DFT results

- CoTe in P63/mmc: CHGNet 0.3.0 (machine-learned potential) cell volume V 70.12 Å³, number of formula units Z 2
- YScTi2V2Ir4 in C222: HISS unit cell volume 356.9 Å³, number of formula units Z 2